Simulation summary

| formula | space group | case | method | electron work function [eV] |
|---|---|---|---|---|
| orthorhombic YFe4Si2 | Pnnm | (211) surface | r2SCAN | 3.98 |